- C7H6ClN5Zn [P21/c]: r²SCAN+rVV10 shifted to the HSE06 gap onset of direct absorption at 1 per μm 5.25 eV, calculated onset above band gap 0.03 eV, onset of direct absorption at 10 per μm 5.27 eV, direct absorption at 589 nm 0.00 per μm, efficiency of an ideal solar cell 0.5 μm thick by direct absorption 0.0 %
- Zn2SiSe4 [I-42m]: r²SCAN shifted to the HSE06 gap onset of direct absorption at 1 per μm 3.28 eV, calculated onset above band gap 0.16 eV, onset of direct absorption at 10 per μm 3.91 eV, direct absorption at 589 nm 0.00 per μm, efficiency of an ideal solar cell 0.5 μm thick by direct absorption 2.2 %